Simulation summary

O$_{8}$SnZr$_{3}$ (112) surface in I$\bar{4}$2m, top layer O, then O and 2 O, from the bulk band edges; DFT (r2SCAN); surface ionization potential: 7.53 eV
InAsS3 in Pnma, (103) surface, ending in S over As, S, 2 S, InS2 and As, from the bulk band edges; hybrid DFT (HSE06); surface ionization potential: 6.29 eV
cubic magnesium peroxide (110) surface, top layer O, then Mg$_{2}$O$_{2}$, from the bulk band edges; DFT (r2SCAN); surface ionization potential: 6.47 eV
C$_{12}$H$_{12}$Cl$_{4}$Cu$_{2}$N$_{6}$ (001) surface in C2/c, top layer H, then CH, H (out of CuH), C (out of C$_{2}$H), C, Cl, N, C, CH (out of C$_{2}$H), Cu (out of CuH), C and NH$_{2}$Cl, from the bulk band edges; hybrid DFT (HSE06); surface ionization potential: 5.90 eV